First-principles data

Within HSE06, Pb3HgSe2Te2 (R-3m) is found to have a volume of 30 Å³/atom.
Within LDA, In4N2PSb (P3m1) is found to have a volume of 21 Å³/atom.
K2AuSbCl6 (P1) was studied in r2SCAN+rVV10, where its volume equals 30 Å³/atom.
PbSnTe2 (P4/mmm) (-2.25% biaxial strain in the (001) plane) was studied in PBEsol, where its volume equals 31 Å³/atom.
Pd4Ga3Sn (P21) was studied in r2SCAN, where its volume equals 16 Å³/atom.
Within r2SCAN, LiMgIrH6 (P-43m) is found to have a volume of 8 Å³/atom.
Within vdW-DF-cx, GeSeS (P-4m2) is found to have a volume of 24 Å³/atom.
RbPt(PO4)2 (P-3) was studied in r2SCAN, where its volume equals 14 Å³/atom.
Fr3Am2Cl8 (P-1) was studied in r2SCAN+rVV10, where its volume equals 36 Å³/atom.
Within r2SCAN+U, CuCdCr4O8 (I-4m2) is found to have a volume of 11 Å³/atom.
Within r2SCAN, LuZn11 (Pm-3m) is found to have a volume of 15 Å³/atom.
PbHg5S4Se2 (P3m1) was studied in r2SCAN, where its volume equals 29 Å³/atom.